Computed values

Ba2SnPbO6 in C2/m | vdW-DF-cx | cell volume: 300.5 Å³ | number of formula units Z: 2
HfZr3S6 in C2/m | r²SCAN | cell volume: 406.0 Å³ | number of atoms in the cell: 20
trigonal Hf1 Pt9 Ti2 in P-3m1, no. 164 | r²SCAN+SOC | cell volume: 184.7 Å³ | number of formula units Z: 1
TiNbCAs in P63mc | GGA-PBEsol | cell volume (8 atoms): 107.5 Å³
Pb2ZrHfO6 in I4mm | GGA-PBE | cell volume: 294.7 Å³ | number of atoms in the cell: 20 | volume per atom: 14.73 Å³
monoclinic Ba2 S5 Y2 in P2_1/m, no. 11 | r²SCAN | cell volume: 502.7 Å³ | number of formula units Z: 2
orthorhombic Ca2 Cu1 O4 Zn1 in Cmmm, no. 65 | r²SCAN | cell volume (16 atoms): 191.6 Å³
rhombohedral Hf1 O3 Sn1 in R3m, no. 160 | r²SCAN-L | cell volume (hexagonal axes, 15 atoms): 214.7 Å³ | volume per atom: 14.31 Å³